| crystal | symmetry | case | functional | result |
|---|---|---|---|---|
| CaNbGe₃ | P6₃/mmc | - | r2SCAN | Ca 3d PDOS at E_F (states/eV/Ca atom) 0.094; Nb 4d PDOS at E_F (states/eV/Nb atom) 0.60; Ge 4s PDOS at E_F (states/eV/Ge atom) 0.021; Ge 4p PDOS at E_F (states/eV/Ge atom) 0.15 |
| perovskite barium metastannate | - | point defect Mn_Sn | HSE06 | PL band width W(300 K) for hole capture by the -1 state 0.63 eV |